Computed values

Calculations on Na6Si3OS8 (space group P21/c) with vdW-DF2 yield a volume of the conventional unit cell of 1655 Å³ and a number of formula units Z of 4. With r2SCAN, we obtain for NiPd3Cu4 (space group Im-3m) a volume of the conventional unit cell of 204.8 Å³, a number of formula units Z of 2 and a volume per atom of 12.80 Å³. With r2SCAN, we obtain for BaNi4F12 (space group Im-3) a volume of the conventional unit cell (34 atoms) of 450.8 Å³. Calculations on CaGeTe2 (space group No. 74) with HSE06 yield a volume of the conventional unit cell of 952.4 Å³ and a number of atoms in the cell of 32. Calculations on Li2HgGaAlS5 (space group No. 5) with r2SCAN yield a volume of the conventional unit cell of 841.2 Å³ and a number of atoms in the cell of 40. Calculations on the hafnium zirconium molybdenum silicide HfZr3Mo2Si4 (space group No. 8) with r2SCAN yield a volume of the conventional unit cell of 679.3 Å³ and a number of formula units Z of 4. Calculations on lithium azide (LiN3) (space group No. 12) with HSE06 yield a volume of the conventional unit cell of 88.16 Å³ and a number of atoms in the cell of 8. With PET-OMAD-S (machine-learned potential), we obtain for C15 ScNi2 a volume of the conventional unit cell of 316.1 Å³ and a number of atoms in the cell of 24. Calculations on Ba3Sr3Ir3Al2Ga (space group No. 8) with SG4 yield a volume of the conventional unit cell of 810.4 Å³ and a number of formula units Z of 2. Calculations on the gallium chromium molybdenum oxide GaCrMo2O8 (space group No. 71) with HSE06 yield a volume of the conventional unit cell (Z = 2) of 247.9 Å³. Calculations on Y6P3TeSe2 (space group C2/m) with PBEsol yield a volume of the conventional unit cell of 561.3 Å³ and a number of atoms in the cell of 24. Calculations on Ba2LuInO5 (space group Cm) with SevenNet-l3i5+D3(BJ) (machine-learned potential) yield a volume of the conventional unit cell (18 atoms) of 317.0 Å³ and a volume per atom of 17.61 Å³.